Simulation summary

According to GFN1-xTB (tight binding), monoclinic Al$_{8}$P$_{7}$As [Cm, monoclinic] has a unit cell volume of 728.2 Å³, a number of formula units Z of 2 and a volume per atom of 22.76 Å³.

According to HSE06+D3, orthorhombic Sr$_{2}$Sn [Pnma, orthorhombic] has a volume of the unit cell of 425.3 Å³ and a number of atoms in the cell of 12.

At the PBEsol level, 4H-SiC shows a unit cell volume of 82.81 Å³ and a number of atoms in the cell of 8.

According to PBEsol, Mg2Al3GaGe2N8 [Cm] has a volume of the unit cell of 361.6 Å³ and a number of formula units Z of 2.

According to PBE, trigonal NbMo$_{2}$ [P-3m1, trigonal] has a unit cell volume of 49.32 Å³, a number of atoms in the cell of 3 and a volume per atom of 16.44 Å³.

According to optB86b-vdW, rhombohedral TaTeSe [R3m, rhombohedral] has a conventional cell volume (hexagonal axes, Z = 3) of 218.9 Å³.

At the rVV10 level, trigonal Sn$_{2}$WMoTe$_{8}$ [P3m1, trigonal] shows a conventional cell volume of 353.4 Å³, a number of formula units Z of 1 and a volume per atom of 29.45 Å³.

According to r2SCAN, rhombohedral Hf$_{3}$TaC$_{2}$N$_{2}$ [R-3m, rhombohedral] has a volume of the unit cell (hexagonal axes, Z = 3) of 279.1 Å³.

At the r2SCAN level, LiY2AgO4 [C2] shows a unit-cell volume of 220.2 Å³ and a number of atoms in the cell of 16.

According to rev-vdW-DF2, MnZnPBr [R3m] has a cell volume (hexagonal axes, 12 atoms) of 245.6 Å³.

At the HSE06 level, cubic VAu$_{3}$ [Pm-3m, cubic] shows a unit cell volume of 69.95 Å³, a number of atoms in the cell of 4 and a volume per atom of 17.49 Å³.

At the r2SCAN level, monoclinic Ba$_{2}$Sr$_{5}$ [C2/m, monoclinic] shows a cell volume V of 816.3 Å³ and a number of formula units Z of 2.

According to r2SCAN, MnFeBeB [Pmc21] has a cell volume of 70.24 Å³ and a number of atoms in the cell of 8.

At the PBEsol level, monoclinic LaMoN$_{3}$ [P2$_{1}$/m, monoclinic] shows a cell volume of 165.1 Å³ and a number of atoms in the cell of 10.

According to PET-OMat-S (machine-learned potential), rhombohedral Mo$_{6}$TlSe$_{8}$ [R-3, rhombohedral] has a volume of the conventional unit cell (hexagonal axes) of 1017 Å³, a number of atoms in the cell of 45 and a volume per atom of 22.60 Å³.

According to PET-OMat-S (machine-learned potential), SnGeSi4 [Imm2] has a volume of the conventional unit cell of 278.5 Å³ and a number of atoms in the cell of 12.

According to MACE-MPA-0 (machine-learned potential), BaSrPt2Ni2 [Imm2] has a unit cell volume of 235.6 Å³, a number of formula units Z of 2 and a volume per atom of 19.63 Å³.

According to r2SCAN+rVV10, monoclinic K$_{3}$Bi$_{2}$ScS$_{6}$ [C2/m, monoclinic] has a unit cell volume (24 atoms) of 610.6 Å³.

According to HSEsol, NaAgSnSe2 [P4/nmm] has a unit cell volume of 233.5 Å³ and a number of atoms in the cell of 10.

According to r2SCAN, rhombohedral Au$_{2}$Ti$_{4}$N$_{3}$ [R-3m, rhombohedral] has a unit cell volume (hexagonal axes, 27 atoms) of 327.0 Å³.

According to PBE+U, rhombohedral Rb$_{2}$CrGe$_{3}$O$_{9}$ [R3, rhombohedral] has a unit-cell volume (hexagonal axes) of 1495 Å³ and a number of formula units Z of 6.

According to PET-OMAD-S (machine-learned potential), trigonal Y$_{3}$N$_{2}$ [P-3m1, trigonal] has a conventional cell volume of 88.63 Å³ and a number of formula units Z of 1.

At the PBEsol level, trigonal BaCd$_{2}$N$_{2}$ [P-3m1, trigonal] shows a conventional cell volume (5 atoms) of 86.93 Å³.

According to r2SCAN+rVV10, orthorhombic Na$_{2}$GeO$_{3}$ [Ama2, orthorhombic] has a unit cell volume (24 atoms) of 401.8 Å³ and a volume per atom of 16.74 Å³.